Calculated properties

Task: estimate the r²SCAN result for NaTi2(PO4)3 in R-3c.
Answer: formation energy -2.78 eV/atom

Q: What does GGA-PBEsol give for WRh in P4/nmm, #129?
A: The softest optical mode frequency at q = 0 (negative if unstable) is 89.48 cm⁻¹.

Task: estimate the r2SCAN+rVV10 with HSE06 band edges result for interstitial Bi in La3Cu3Bi4 in I-43d.
Answer: (0/+) donor level above the valence band 0.53 eV and (0/+) donor level below the conduction band 0.01 eV

Q: What does r2SCAN with HSE06 band edges give for V_O in HfNb3O6 in R-3, #148 (Wyckoff site 18f, x = 0.02, y = 0.2, z = 0.67) (remark: further charges may be stable)?
A: The PL FWHM (300 K, hole capture, initial charge -1) is 0.39 eV.